We ran PBEsol on Mg4Se3Te (space group Cm) and found that its volume of the unit cell is 445.3 Å³ and its number of formula units Z is 2.

When cubic Cs2PdF6 (space group Fm-3m) is calculated with r²SCAN, the cell volume (36 atoms) is 731.2 Å³.